Calculated properties

Formula  Symmetry  Theory  Unit cell volume (Z = 2) [Å³]  Volume per atom [Å³]
calcium nickel nitride  P4$_{2}$/mmc  r2SCAN+rVV10  86.64  14.44